Q: What does r²SCAN+rVV10 give for a neutral V(Se) center in Mo2RuSe4 [P-1]?
A: The vacancy-induced Δμ_tot is 0.00 μ_B.

Q: What does r2SCAN meta-GGA give for a neutral V(B) center in Al3B2LiO8 [P21/m]?
A: The vacancy-induced Δμ_tot is 3 μ_B.

Task: estimate the r2SCAN meta-GGA result for a neutral V(N) center in LaN5Ni2Th2 [Immm].
Answer: vacancy-induced Δμ_tot 2.32 μ_B